| Compound | Symmetry | Theory | Phonon mean free path at 50% cumulative lattice thermal conductivity at 300 K (BTE, r2SCAN+U) [nm] | r2SCAN+U BTE 4ph share of heat-carrying phonon scattering at T = 300 K [%] |
|---|---|---|---|---|
| orthorhombic Zn2VO4 | Imma | r2SCAN+U | 52.4 | 8.0 |